Formula	Symmetry	Case	Method	Remark	net magnetization [μ_B/atom]	experimental value
Sn3VS7Te	P3m1, trigonal	on the lattice of Sn3ZrS7Te	r2SCAN+D3(BJ)	-	0.10	-
La5Pb3	P63/mcm, hexagonal	-	DFT-r2SCAN	-	0.37	-
ZnO	P4/nmm	-	r2SCAN+rVV10	-	0.00	ZnO (P63mc): saturation moment per atom 0.0045 μB (298 K, defect-induced magnetism, 480 nm thick film, maximum versus thickness; bulk is diamagnetic, SQUID magnetometry)
NiCoAl4	P3m1, trigonal	-	MS-B86bl	-	0.13	-
LiCrS2	P63mc, hexagonal	-	DFT-r2SCAN	-	0.00	-
Pt4AuNi5	P4/mmm, tetragonal	spins ferromagnetic	DFT-r2SCAN	-	0.58	-
BaIr2O6	P21/m, monoclinic	-	DFT-r2SCAN	the magnetic order is undecided	0.00	-
ordered Sr0.25Ca0.75VO3	Pm, monoclinic	-	r2SCAN+U	-	0.00	-
HBO2	P212121	-	r2SCAN+rVV10	-	0.00	-
LiLaPt2O4	P42/mmc, tetragonal	-	DFT-r2SCAN	-	0.00	-
VPt2S6	P-3m1, trigonal	at 4 GPa	DFT (LDA)	-	0.13	-
Ba3OsO7	P4/mbm, tetragonal	-	DFT-r2SCAN	-	0.00	-
Zr3Ti2TaO	Fd-3m, cubic	-	DFT-r2SCAN	-	0.00	-
CaTiN2	P4/nmm, tetragonal	-	DFT-r2SCAN	-	0.00	-
CuCoCr2Te6	P-4m2, tetragonal	-	r2SCAN+rVV10	the magnetic order is undecided	0.55	-
NbCoIr2	Cmcm	-	DFT-r2SCAN	-	0.00	-